Calculated properties

According to r2SCAN+rVV10 with HSE06 band edges, Ge on As's site in Ba2AsSe3Br (space group Pnma) (in the growth that favours it most) has a formation energy with Fermi level at valence band top (charge +1) of 0.89 eV, a formation energy with Fermi level at valence band top (charge 0) of 1.01 eV and a formation energy with Fermi level at valence band top (charge -1) of 2.02 eV.

According to r2SCAN with HSE06 band edges, a vacancy on the Al sublattice in rhombohedral Al₆C₃N₂ (space group R-3m, rhombohedral) (Wyckoff 6c, x = 0, y = 0, z = 0.31, in the chemical potential limit that most favors the defect) (remark: further charges may be stable) has a formation energy with Fermi level at valence band top (charge -3) of 2.15 eV.

At the r2SCAN with HSE06 band edges level, a Si-for-Ga substitution in monoclinic Ag₂Ga₂Se₃S (space group C2, monoclinic) (optimal growth conditions for forming the defect) shows a formation energy with Fermi level at valence band top (charge +1) of -0.25 eV, a formation energy with Fermi level at valence band top (charge 0) of 1.38 eV and a formation energy with Fermi level at valence band top (charge -1) of 3.62 eV.

At the r2SCAN+rVV10 with HSE06 band edges level, a F-for-S substitution in tetragonal Sr₄Se₃S (space group P4/mmm, tetragonal) (optimal growth conditions for forming the defect) (remark: further charges may be stable) shows a formation energy with Fermi level at valence band top (charge +1) of -1.75 eV and a formation energy with Fermi level at valence band top (charge -1) of 4.71 eV.

At the r2SCAN+rVV10 with HSE06 band edges level, an Al-for-Ti substitution in tetragonal Ba₄TiSb₄ (space group P4₂/nmc, tetragonal) (optimal growth conditions for forming the defect) (remark: further charges may be stable) shows a formation energy with Fermi level at valence band top (charge 0) of 0.46 eV and a formation energy with Fermi level at valence band top (charge -1) of 0.59 eV.

According to r2SCAN+rVV10 with HSE06 band edges, a vacancy on the Se sublattice in monoclinic HgZn₂Se₃ (space group Cc, monoclinic) (lattice site 4a (0.14 0.09 0.4), growth environment most favourable for its incorporation) has a formation energy with Fermi level at valence band top (charge +2) of 0.52 eV, a formation energy with Fermi level at valence band top (charge 0) of 1.58 eV, a formation energy with Fermi level at valence band top (charge -1) of 3.21 eV and a formation energy with Fermi level at valence band top (charge -2) of 4.50 eV.

At the r2SCAN with HSE06 band edges level, a S-for-O substitution in monazite-type BiPO₄ (space group P2₁/c, monoclinic) (crystallographic site 4e at (0.18, 0.51, 0.24), synthesis conditions most favoring the defect) (remark: further charges may be stable) shows a formation energy with Fermi level at valence band top (charge +4) of -4.37 eV, a formation energy with Fermi level at valence band top (charge +3) of -2.51 eV, a formation energy with Fermi level at valence band top (charge +2) of -1.70 eV, a formation energy with Fermi level at valence band top (charge +1) of 0.02 eV, a formation energy with Fermi level at valence band top (charge 0) of 1.42 eV and a formation energy with Fermi level at valence band top (charge -1) of 6.61 eV.

According to r2SCAN+rVV10 with HSE06 band edges, a Zr-for-Sc substitution in monoclinic Sr₃ScP₃ (space group P2₁/c, monoclinic) (optimal growth conditions for forming the defect) has a formation energy with Fermi level at valence band top (charge +1) of -0.93 eV, a formation energy with Fermi level at valence band top (charge 0) of 0.72 eV and a formation energy with Fermi level at valence band top (charge -1) of 3.06 eV.

According to r2SCAN with HSE06 band edges, a N-for-O substitution in triclinic Na₂Ba₂UO₂S₄ (space group P-1, triclinic) (optimal growth conditions for forming the defect) (remark: further charges may be stable) has a formation energy with Fermi level at valence band top (charge 0) of 2.56 eV and a formation energy with Fermi level at valence band top (charge -1) of 3.43 eV.

At the r2SCAN+rVV10 with HSE06 band edges level, antisite S on the Te sublattice in tetragonal Ga₂TeS₂ (space group I4₁md, tetragonal) (optimal growth conditions for forming the defect) (remark: further charges may be stable) shows a formation energy with Fermi level at valence band top (charge +1) of 0.15 eV and a formation energy with Fermi level at valence band top (charge 0) of 0.27 eV.

According to r2SCAN with HSE06 band edges, interstitial H in Ag2Ta4O11 (space group R-3c) (in equilibrium with the phases into which the crystal would decompose) has a formation energy with Fermi level at valence band top (charge +1) of -1.29 eV and a formation energy with Fermi level at valence band top (charge -1) of 5.23 eV.

At the r2SCAN with HSE06 band edges level, a Cu-for-C substitution in orthorhombic Si₂(CN₂)N₂ (space group Aea2, orthorhombic) (assuming phase equilibrium with the bulk decomposition products) shows a formation energy with Fermi level at valence band top (charge +1) of 5.08 eV, a formation energy with Fermi level at valence band top (charge 0) of 5.64 eV, a formation energy with Fermi level at valence band top (charge -1) of 7.82 eV, a formation energy with Fermi level at valence band top (charge -2) of 11.49 eV and a formation energy with Fermi level at valence band top (charge -3) of 15.59 eV.

According to r2SCAN with HSE06 band edges, a C-for-O substitution in tetragonal Ge₃O₄ (space group P4₂/mbc, tetragonal) (Wyck. 8h, x/a = 0.1, y/b = 0.62, z/c = 0, allowed chemical potentials that minimize the defect's E_f) (remark: further charges may be stable) has a formation energy with Fermi level at valence band top (charge 0) of 3.42 eV, a formation energy with Fermi level at valence band top (charge -1) of 4.11 eV and a formation energy with Fermi level at valence band top (charge -2) of 5.70 eV.

According to r2SCAN+rVV10 with HSE06 band edges, La vacancy in La3SbS6 (space group Cmc21) (site 8b at 0.19 0.4 0.08, in the growth that favours it most) has a formation energy with Fermi level at valence band top (charge -1) of 3.32 eV and a formation energy with Fermi level at valence band top (charge -3) of 4.64 eV.

According to r2SCAN with HSE06 band edges, a Si-for-In substitution in rhombohedral ZnInGaO₄ (space group R3m, rhombohedral) (optimal growth conditions for forming the defect) (remark: further charges may be stable) has a formation energy with Fermi level at valence band top (charge +1) of -0.95 eV and a formation energy with Fermi level at valence band top (charge 0) of 2.03 eV.

According to r2SCAN with HSE06 band edges, a F-for-Se substitution in monoclinic CuZnGaSe₃ (space group Cm, monoclinic) (lattice site 2a (0.5 0 0.76), growth environment most favourable for its incorporation) has a formation energy with Fermi level at valence band top (charge +1) of 0.93 eV and a formation energy with Fermi level at valence band top (charge -1) of 2.82 eV.